DFT results

cohenite (Fe3C); GGA-PBEsol; unit cell volume: 144.0 Å³; number of formula units Z: 4; volume per atom: 9.000 Å³
Sr2Pt2In [C2/c]; PET-OMat-S (machine-learned potential); unit cell volume: 516.5 Å³; number of formula units Z: 4; volume per atom: 25.83 Å³
Sc3SeO2 [Immm]; MACE-MPA-0 (machine-learned potential); unit cell volume: 169.3 Å³; number of atoms in the cell: 12
NaBiS2 [I41/amd]; MACE-MPA-0 (machine-learned potential); unit cell volume: 384.2 Å³; number of formula units Z: 4; volume per atom: 24.02 Å³
Hf2V2C3N [C2/m]; r²SCAN; unit cell volume (Z = 2): 168.4 Å³
CdRhNiIn [F-43m]; HISS; unit cell volume (Z = 4): 247.9 Å³; volume per atom: 15.50 Å³
Na2YReN4 [I212121]; r²SCAN; unit cell volume: 460.2 Å³; number of atoms in the cell: 32; volume per atom: 14.38 Å³
Pt6Si3Ge [C2/m]; GGA-PBE; unit cell volume: 313.5 Å³; number of atoms in the cell: 20
RhAgCu4 [Cm]; GGA-PBE; unit cell volume: 160.8 Å³; number of formula units Z: 2
W3Au [Pm-3n]; HSE; unit cell volume: 127.6 Å³; number of formula units Z: 2; volume per atom: 15.95 Å³
NaBiF4 [R-3m]; PBE+D3; unit cell volume (hexagonal axes, Z = 3): 281.8 Å³; volume per atom: 15.65 Å³
Li6PO5I [F-43m]; HSE; unit cell volume: 592.7 Å³; number of formula units Z: 4; volume per atom: 11.40 Å³
NaBe4As3 [P4/mmm]; GAM; unit cell volume: 133.1 Å³; number of atoms in the cell: 8
CdTiO3 [I4/mcm]; MACE-MPA-0 (machine-learned potential); unit cell volume (Z = 4): 229.7 Å³; volume per atom: 11.48 Å³
SiSe2 [I4/mcm]; PET-OMat-S+D3(BJ) (machine-learned potential); unit cell volume (Z = 4): 351.6 Å³
Li3Pb7 [P63mc]; r²SCAN; unit cell volume (20 atoms): 536.8 Å³
CsSrNbSe4 [P21/m]; r2SCAN+rVV10; unit cell volume (14 atoms): 475.9 Å³
In4GaP4Sb [Imm2]; GGA-PBEsol; unit cell volume: 518.1 Å³; number of formula units Z: 2
TaRh2Ga [I4/mmm]; HSE; unit cell volume (8 atoms): 116.6 Å³; volume per atom: 14.57 Å³
BiAlO3 [R3m]; r²SCAN; unit cell volume (hexagonal axes): 168.3 Å³; number of atoms in the cell: 15; volume per atom: 11.22 Å³
Ge5Si3 [R3m]; LAK; unit cell volume (hexagonal axes, 24 atoms): 543.3 Å³
Rb2Se2 [P-62m]; r2SCAN+rVV10; unit cell volume: 457.6 Å³; number of atoms in the cell: 12
Cd4Sn3Pb [I-42m]; RPBE; unit cell volume (Z = 2): 463.3 Å³
InAl6P6As [R3m]; PET-MAD-S 1.6 (machine-learned potential); unit cell volume (hexagonal axes): 905.5 Å³; number of formula units Z: 3